Computed values

Calculations on Cu6 Ni1 Rh1 (No. 123) with r²SCAN yield an intraband plasma frequency of 5.10 eV, a Fermi velocity vF (rms) of 4.04 ×10⁵ m/s, a ρλ of 8.54 ×10⁻¹⁶ Ω m², an ωp,min of 5.06 eV, an ωp,max of 5.20 eV and a figure of merit ρλ along the optimal transport axis of 8.10 ×10⁻¹⁶ Ω m².
Calculations on Ga1 Mn1 S7 Sm3 (No. 173) with r²SCAN yield a ⟨μ_spin(Mn)⟩ including induced moments of 4.92 Bohr magnetons.
With HSE06+SOC, we obtain for Al1 Ga1 In2 Te4 (No. 5) an intrinsic carrier concentration at 600 K of 1.4e+17 per cm³ and an intrinsic carrier concentration at 900 K of 2.8e+18 per cm³.
Calculations on Ag2 Al1 In1 Te4 (No. 82) with HSE yield a calculated band gap of 1.52 eV.
With MS1, we obtain for a Bi dopant on a W site (Bi(W)) (site 2 of 2) in Nb1 S8 Sn1 W2 (No. 156) (1 in 6) a DOS near EF (about ±0.4 eV) of 0.317 states/eV per atom.
Calculations on AgCdInSe3 (Cm) with r²SCAN+rVV10 yield an incompressibility of 53 GPa.
With r²SCAN, we obtain for C3 Ta2 Ti1 (No. 71) a bandwidth of hyperbolic dispersion of 0.00 eV and a mean interband ε″ (800–2500 nm) of 13.
With r²SCAN, we obtain for Pt2 Sb2 Sr1 (No. 129) a ρ of 10.2 g/cm³.
With r²SCAN, we obtain for HoBi2O4I (P4/mmm) an elastic constant C11 of 171 GPa, an elastic constant C12 of 84.7 GPa, an elastic constant C13 of 33.8 GPa, an elastic constant C33 of 85.8 GPa, an elastic constant C44 of 28.6 GPa and an elastic constant C66 of 83.9 GPa.
With GGA-PBEsol, we obtain for Sn5GePb4 (Cm) a DOS near EF (about ±0.2 eV) of 0.176 states/eV per atom.
Calculations on Br8 Cs1 Li1 Tl2 (No. 155) with r²SCAN+rVV10 shifted to the HSE06 gap yield a refractive index n (λ → ∞) of 2.00, an electronic part of the relative permittivity (εel) of 3.99, a refractive index at a wavelength of 589 nm of 2.13, an optical birefringence (λ → ∞) of 0.076, a 589 nm birefringence of 0.116 and an Abbe number (νd) of 7.5.
Calculations on Ta4CSe5 (C2/m) with r²SCAN yield an ε″ (interband, 3 eV) of 11 and an ε″ (interband, 5 eV) of 9.8.